Simulation summary

HSE06 predicts that the HZO (110) surface (space group Cmmm) (terminated by O over Hf, from the bulk band edges) has a surface electron affinity (EA) of 3.40 eV.
r²SCAN predicts that Mg2ScPN4 (space group Pmn21) has a 44 component of the elastic stiffness tensor in Voigt notation of 76.3 GPa, a 55 component of the elastic stiffness tensor in Voigt notation of 97.5 GPa and a 66 component of the elastic stiffness tensor in Voigt notation of 78.1 GPa.
r²SCAN gives Mn3Al4 (space group C2/m) a ΔEf of -0.18 eV/atom.
TASK gives rock-salt CaO (space group Fm-3m) a median optical transition energy E_med of 10.90 eV.
PBEsol predicts that Zn4SSeTe2 (space group Cm) (-3% uniaxial strain along [010]) has a V/N of 23.9 A^3/atom.
rVV10 predicts that C2H8MgN2O4S2 (space group P21/c) (at 2 GPa) (remark: doubtful) has a harmonic mean of the directional hole effective masses of 3.259 m_0.
HSE06, on the structure from r²SCAN+rVV10 gives Mn6Sb2S9 (space group P-31m) an ion-clamped dielectric constant of 9.76.
HSE06 gives Pr5C2Cl9 (space group P-1) an ion-clamped dielectric constant of 4.71, a refraction index of 2.17, a birefringence of 0.241, a R (below Eg) of 0.136 and an electronic polarizability of 51.5 Å³ per formula unit.
r²SCAN+rVV10 gives Ga0.29In0.29Si0.29Zn0.13O1.58 glass (remark: a learned potential made the glass) a dens. of 4.872 g/cm³, a tensile modulus of 90.9 GPa, an average number of nearest neighbors per cation of 4.71, an average bond length of 1.927 Å and a formation energy per atom (E_form) of -2.20 eV/atom.
r²SCAN predicts that TaCo2Sb2 (space group P-3m1) has a density of states within about 0.2 eV of the Fermi energy of 0.597 states/eV per atom.
r²SCAN predicts that YPt6In (space group P4/mmm) has a bulk modulus K of 201 GPa.
PBEsol predicts that Y2HfO5 (space group Cmcm) has a lowest zone-center optical phonon frequency (negative if imaginary) of 72.76 1/cm, an average lattice thermal conductivity at 300 K of 9.398 W m⁻¹ K⁻¹ and an average κL at 300 K (isotopically pure) of 9.413 W m⁻¹ K⁻¹.